First-principles data

When Cd2Zn6Se5STe2 (Cm) is calculated with Stillinger-Weber (force field), the volume of the conventional unit cell is 801.6 Å³ and the number of formula units Z is 2.
We ran MACE-MPA-0 (machine-learned potential) on SrEuAg2Cu2Ge4 (C222) and found that its volume of the conventional unit cell (20 atoms) is 406.7 Å³.